Q: What does DFT (r2SCAN) give for PaTcPO in P4/nmm?
A: The energy above hull is 10 meV/atom, the cohesive energy is 6.75 eV/atom, the states at Fermi level is 0.40 per eV per atom, the unenhanced Sommerfeld coefficient is 3.76 mJ/(mol K²), the density is 10.17 g/cm³ and the formation energy with spin-orbit coupling is -2.040 eV/atom.

Q: What does DFT (r2SCAN) give for Li₂UTiS₄ in P2/m?
A: The cohesive energy is 4.81 eV/atom, the states at Fermi level is 0.07 per eV per atom, the unenhanced Sommerfeld coefficient is 1.20 mJ/(mol K²), the density is 4.71 g/cm³ and the formation energy with spin-orbit coupling is -1.664 eV/atom.

Q: What does PET-MAD, harmonic, on a structure that the potential relaxed and DFT didn't give for Nb₅Si₂ in P2₁/m?
A: The ratio of the lowest phonon gap's upper edge to its lower (1 if there is no gap) by a learned potential is 1.12, the zero-point energy by a learned potential is 42.1 meV per atom and the vibrational entropy at 298 K by a learned potential is 184.1 J/(mol K).

Task: estimate the DFT (r2SCAN) result for BaBiO(AsO₄) in P1̄.
Answer: isochoric heat capacity (50 K) 44.8 J/(mol K), isochoric heat capacity (100 K) 85.6 J/(mol K), isochoric heat capacity (200 K) 132.8 J/(mol K), isochoric heat capacity (298 K) 157.6 J/(mol K), isochoric heat capacity (600 K) 185.6 J/(mol K) and isochoric heat capacity (1000 K) 194.4 J/(mol K)